DFT results

In3Se2S2 in C2/m
functional: r²SCAN+D3(BJ)
cell volume V (14 atoms): 328.7 Å³

BaCaTe2 in P63/mmc
functional: WC
cell volume V: 289.4 Å³
number of atoms in the cell: 8

AgFe in P4/mmm
functional: EAM (force field)
cell volume V (2 atoms): 29.95 Å³

TiZrSr2O6 in Fm-3m
functional: LAK
cell volume V: 534.2 Å³
number of formula units Z: 4
volume per atom: 13.36 Å³

VTaSe5 in Pm
functional: LDA
cell volume V (Z = 1): 171.3 Å³

Cu3Ga in Fm-3m
functional: PBEsol+SOC
cell volume V: 192.5 Å³
number of formula units Z: 4

Ag2Au2Zn in C2/c
functional: r²SCAN
cell volume V (20 atoms): 334.6 Å³
volume per atom: 16.73 Å³

Ca2AsH in P4/nmm
functional: N12
cell volume V: 153.3 Å³
number of atoms in the cell: 8

Li8HgCd3Cl16 in Pm
functional: r²SCAN+rVV10
cell volume V: 571.8 Å³
number of atoms in the cell: 28

HfZrTi2Ge4Si4 in C222
functional: revTPSS
cell volume V: 377.4 Å³
number of formula units Z: 2

Y5ZrBi6 in C2/m
functional: r²SCAN+rVV10
cell volume V (24 atoms): 723.8 Å³

Zr2HfBa3P6 in C2/m
functional: BEEF-vdW
cell volume V: 597.0 Å³
number of atoms in the cell: 24